Computed values

Compound, Symmetry, Functional, Cell volume [Å³], Number of atoms in the cell
Ba2AuGe, "Pmma, orthorhombic", DFT (PBE), 272.9, 8